NpFr2O2Br4 (space group P21/c) by r2SCAN+rVV10 → unit cell volume 607.5 Å³, number of atoms in the cell 18